Computed values

We ran a thermal average over PBEsol's bands (fitted to HSE06's, with spin-orbit coupling) on MoSeS (space group P6₃mc, #186) (carriers: holes) and found that its HSE06 hole conductivity mass m*_cond is 0.696 m_0.
When β-GaN is calculated with a thermal average over PBEsol's bands (fitted to HSE06's, with spin-orbit coupling), the HSE06 hole conductivity mass m*_cond is 0.992 m_0.